{"compound": "holmium cobalt silicide (HoCo2Si2)", "space_group": "I4/mmm, #139", "method": "r2SCAN meta-GGA", "cell volume V (Z = 2) [Å³]": 142.5}
{"compound": "Co2SiGe3", "space_group": "Pn-3m, #224", "method": "r2SCAN meta-GGA", "cell volume V [Å³]": 168.5, "number of atoms in the cell": 12}
{"compound": "Na3Co(BO3)2", "space_group": "P-1, #2", "method": "r2SCAN meta-GGA", "cell volume V (Z = 1) [Å³]": 123.8}
{"compound": "Ba-Cu-Zn compound Ba2CuZn", "space_group": "R3m, #160", "method": "r2SCAN meta-GGA", "cell volume V (hexagonal axes) [Å³]": 456.0, "number of formula units Z": 3, "volume per atom [Å³]": 38.00}
{"compound": "strontium bismuth oxide (SrBiO3)", "space_group": "C2/m, #12", "method": "r2SCAN meta-GGA", "cell volume V [Å³]": 312.2, "number of formula units Z": 4}
{"compound": "InGeSn4Te6", "space_group": "C2/m, #12", "method": "r2SCAN meta-GGA", "cell volume V (Z = 2) [Å³]": 742.8}
{"compound": "MoRu", "space_group": "Pmma", "method": "MACE-MPA-0 (machine-learned potential)", "cell volume V [Å³]": 59.91, "number of atoms in the cell": 4}
{"compound": "AgCuHgSnTe4", "space_group": "I-4, #82", "method": "r2SCAN+rVV10+SOC", "cell volume V [Å³]": 502.1, "number of formula units Z": 2}